DFT results

Calculations on β-FeSO$_{4}$ with AM05 yield a conventional cell volume (Z = 4) of 283.2 Å³.
Calculations on BaTiO$_{3}$ [No. 156] with LAK yield a cell volume V (Z = 1) of 71.06 Å³.